{"compound": "CoPt2", "space_group": "P-3m1", "method": "DFT (r2SCAN)", "⟨V_Bader⟩(Co) [Å3]": 10.4, "⟨V_Bader⟩(Pt) [Å3]": 16.0}
{"compound": "Ca₂Ni₃AgSb₄", "space_group": "P4̄m2", "method": "DFT (r2SCAN)", "volume-normalised absorption cross-section of a small spherical particle in water over 400–700 nm [μm²/μm³]": 20, "volume-normalised absorption cross-section of a small spherical particle in water over 700–1350 nm [μm²/μm³]": 8.5}
{"compound": "PtCu4Ga", "space_group": "P-3m1", "system": "(10-10) surface, 7.2 Å film", "method": "DFT (r2SCAN)", "calculated band gap [eV]": 0.00}
{"compound": "Mg6ZrO8", "space_group": "Fm-3m", "system": "Mg on Zr's site", "method": "r²SCAN with HSE06 band edges", "remark": "further charges may be stable; The perfect crystal gains by a distortion that a defect or a carrier set off in another calculation, so it is probably unstable at 0 K, and these numbers are for the undistorted form", "emission bandwidth at 300 K for electron capture by a center of charge -1 [eV]": 0.74}
{"compound": "RbTeS2", "space_group": "P1", "method": "DFT (PBEsol)", "elastic-constant Debye temperature TD [K]": 141.6}
{"compound": "La₅SbS₄", "space_group": "Immm", "method": "r²SCAN+rVV10", "interband ε2 at 0.5 eV": 35, "interband ε2 at 0.75 eV": 10, "interband ε2 at 1 eV": 4.7, "interband ε2 at 1.25 eV": 2.8, "interband ε2 at 1.5 eV": 2.1, "interband ε2 at 2 eV": 2.8}
{"compound": "Fm3̄m SrS(100)/Pbca PdS₂(001)", "method": "r²SCAN+rVV10", "W_sep [J/m^2]": 0.37, "d_min (film–substrate) [Å]": 3.12, "interface dipole potential step ΔV [eV]": -0.42}
{"compound": "P3₁21 Te(101̄0) grown on P3₁21 B₂O₃(011̄1)", "method": "r²SCAN+rVV10 with HSE06 band edges", "VBM of the film relative to the substrate [eV]": 5.07, "CBM of the film relative to the substrate [eV]": -3.03}